Simulation summary

We ran optB88-vdW on CsLiF₂ (P4/mmm) (remark: doubtful: the cell and its end members may not have kept one structure) and found that its LiF–CsF mixing energy (Fm3̄m endmembers as reference) is 528.7 meV atom⁻¹.